Simulation summary

formula; symmetry; functional; average altermagnetic spin splitting (HSE06) [eV]
LiV3O4; P4122; a test of r2SCAN+U's magnetic order (no splitting calculated); 0.000